r2SCAN run on tetragonal potassium metaniobate, Ca replacing K, dopant: Ca, 25% finished: theoretical widest gap near the Fermi level = 2.225 eV, theoretical gap between filled and empty levels = 0.000 eV
HSE06 run on CdHg2ZnTe4 in P-42m, B substituting for Zn, 1 in 4 finished: theoretical widest gap near the Fermi level = 0.619 eV, theoretical gap between filled and empty levels = 0.000 eV